DFT (r2SCAN) gives HfFe₄Sb (space group F-43m) a magnetic polarization J of 1.21 T and a DOS spin polarization at E_F of -85 %.
DFT (r2SCAN) predicts that CeNiSb₂ (space group P2₁/m) has a magnetic polarization J of 0.003 T and a DOS spin polarization at E_F of 0.0 %.
DFT (r2SCAN) gives FeRh₄CuIn₂ (space group P4/mmm) a magnetic polarization J of 0.48 T and a DOS spin polarization at E_F of -40 %.
DFT (r2SCAN) gives LiCoN (space group Pmma) a magnetic polarization J of 0.00 T, an abs((N_↑ − N_↓)/(N_↑ + N_↓)) at E_F of 0.00 % and a ferromagnetic stabilization energy relative to the lowest competing magnetic order of -239 meV per magnetic atom.
r2SCAN+U gives Lu₂CuPo₂O₆(SO₄)₂ (space group P-1) a magnetic polarization J of 0.039 T.
DFT (r2SCAN) gives Ti₃Mn₅B₂ (space group P4/mbm) a magnetic polarization J of 0.82 T and a DOS spin polarization at E_F of -39 %.
r2SCAN+U predicts that Nb₃V(PO₄)₆ (space group P1) has a magnetic polarization J of 0.048 T.
DFT (r2SCAN) gives FePd₂Au (space group R3m) a magnetic polarization J of 0.73 T and a DOS spin polarization at E_F of -54 %.
r2SCAN+rVV10 predicts that KZnPuS₃ (space group Cmcm) has a magnetic polarization J of 0.39 T.
DFT (r2SCAN) predicts that LaFeNi₃Cu (space group P-6m2) has a magnetic polarization J of 0.49 T and a DOS spin polarization at E_F of -38 %.
DFT (r2SCAN) gives CaLaMg₂ (space group P4/mmm) a magnetic polarization J of 0.037 T and a DOS spin polarization at E_F of 1 %.
r2SCAN+U gives CrMoO₄ (space group Cmmm) a magnetic polarization J of 0.73 T.
r2SCAN+U gives La₄Ni₃O₁₀ (space group Cmce) a magnetic polarization J of 0.22 T and a DOS spin polarization at E_F of 100 %.
DFT (r2SCAN) predicts that MnNi₃Pt₄ (space group Pmma) has a magnetic polarization J of 0.85 T and a DOS spin polarization at E_F of -46 %.
DFT (r2SCAN) predicts that CoPt₉In₂ (space group P4/mmm) has a magnetic polarization J of 0.21 T and a DOS spin polarization at E_F of 3 %.
DFT (r2SCAN) predicts that Zr2Co12P7 (space group P-6) has a magnetic polarization J of 0.36 T and a DOS spin polarization at E_F of 31 %.
DFT (r2SCAN) predicts that TaNi14Si (space group P4/mmm) has a magnetic polarization J of 0.41 T.
DFT (r2SCAN) predicts that Ca₄Mn₃RuSi₄ (space group P-4m2) has a magnetic polarization J of 0.13 T and a DOS spin polarization at E_F of -3 %.
DFT (r2SCAN) gives Co₂IrPt (space group R-3m) a magnetic polarization J of 1.08 T and a DOS spin polarization at E_F of -67 %.
DFT (r2SCAN) predicts that Fr₂NaYbF₆ (space group Fm-3m) has a magnetic polarization J of 0.062 T.
DFT (r2SCAN) gives K₂RhH₂F₈ (space group P2₁/c) a magnetic polarization J of 0.064 T.
r2SCAN+U+rVV10 predicts that V₃WO₄(PO₄)₄ (space group P2) has a magnetic polarization J of 0.038 T and a DOS spin polarization at E_F of 100 %.
When Ni0.75Pt0.25 (alloy) is measured, the saturation moment per atom is 0.44 μB. DFT (r2SCAN) predicts that Ni₃Pt (space group Imm2) has a magnetic polarization J of 0.65 T and a DOS spin polarization at E_F of -69 %.
DFT (r2SCAN) predicts that La₈CoPd₂ (space group C2/m) has a magnetic polarization J of 0.028 T and a DOS spin polarization at E_F of 13 %.
DFT (r2SCAN) gives KNiU2S4 (space group Cmcm) a magnetic polarization J of 0.32 T and a DOS spin polarization at E_F of 99 %.
DFT (r2SCAN) gives RbNp(PO₄)₂ (space group C2/m) a magnetic polarization J of 0.11 T.
DFT (r2SCAN) predicts that Fe₃Au₄ (space group I4/mmm) has a magnetic polarization J of 0.99 T and a DOS spin polarization at E_F of -56 %.
r2SCAN+rVV10 predicts that La₆Co₂N (space group C2/m) has a magnetic polarization J of 0.016 T and a DOS spin polarization at E_F of 3 %.
DFT (r2SCAN) predicts that Ta2WMn (space group Fm-3m) has a magnetic polarization J of 0.13 T and a DOS spin polarization at E_F of -61 %.
DFT (r2SCAN) predicts that PuRu₂Sn (space group Fm-3m) has a magnetic polarization J of 0.67 T.
r2SCAN+rVV10 predicts that La₈Ir₃Te₄Se (space group R-3m) has a magnetic polarization J of 0.017 T and a DOS spin polarization at E_F of -6 %.
r2SCAN+rVV10 gives C₁₂H₁₂CuN₈ (space group P-1) a magnetic polarization J of 0.037 T.